{"compound": "CaZnSnF6", "space_group": "P312", "method": "r²SCAN", "energy above the convex hull [meV per atom]": 111, "cohesive energy of the solid [eV/atom]": 4.32, "D_calc [g/cm3]": 4.09, "formation energy with SOC [eV/atom]": -2.968}
{"compound": "hafnium titanium nitride (Hf4TiN4)", "space_group": "I4/m", "method": "r²SCAN", "energy width of the hyperbolic regime [eV]": 0.00, "CIELAB chroma": 6, "CIE L*": 85, "color coordinate a*": -1, "b*": 6, "minimum ħω_p over polarizations [eV]": 2.81}
{"compound": "rhenium nitride (ReN2)", "space_group": "P21/c", "method": "r²SCAN", "Re 5d projected DOS at the Fermi level (states/eV per Re atom)": 0.051, "N 2p projected DOS at the Fermi level (states/eV per N atom)": 0.021}
{"compound": "Ca2VI6", "space_group": "P-31m", "method": "vdW-DF2", "ΔHf [eV/atom]": -1.59}
{"compound": "strontium bismuth oxide (SrBi2O4)", "space_group": "C2/m", "system": "F atom occupying an O lattice site, 4i site at (0.33, 0, 0.58)", "method": "r2SCAN+rVV10 with HSE06 band edges", "E(-/+) - E_VBM [eV]": 3.14, "E_CBM - E(-/+) [eV]": 0.59}
{"compound": "B-terminated ZrB2(0001) (aluminium diboride structure) with a Cu(001) overlayer", "method": "r2SCAN+rVV10", "W_sep [J m⁻²]": 4.22, "interfacial work of adhesion (bounded above by 2γ of the metal) [J m⁻²]": 4.04, "equilibrium wetting angle θeq [degrees]": 0, "interfacial distance [Å]": 1.78}
{"compound": "lead zirconium nitride (Pb2Zr4N3)", "space_group": "P-3m1", "method": "r²SCAN", "Wulff-averaged surface energy [J m⁻²]": 0.23, "percentage area of the main crystallographic form in the equilibrium habit [%]": 87, "degree of flatness of the equilibrium particle shape": 12.91, "Wulff shape elongation": 1, "sphericity (Wulff construction)": 0.38}
{"compound": "Tl2ZnF4", "space_group": "I4/mmm", "method": "TASK", "conduction-band effective mass [mₑ]": 0.53}
{"compound": "CaAlSnGe2", "space_group": "Cm", "method": "LDA", "remark": "doubtful: it includes the strain energy of another functional's geometry", "ΔH_mix relative to CaAl2Ge2 (P-3m1) and CaSn2Ge2 (P-3m1) [meV per atom]": 66.67}
{"compound": "KGaS2", "space_group": "C2/c", "method": "r2SCAN+D3(BJ)", "remark": "doubtful: it includes the strain energy of another functional's geometry", "ΔHf [eV/atom]": -1.26}
{"compound": "SrPd2Pt3", "space_group": "P6/mmm", "method": "r²SCAN", "ΔHf [eV/atom]": -0.57}
{"compound": "alpha-quartz SiO2", "space_group": "P3221", "system": "+1% uniaxial strain along [0001]", "method": "GAM", "strain energy Es [meV per atom]": 0.215, "stress along the uniaxial loading direction (positive for tension) [GPa]": 1.022}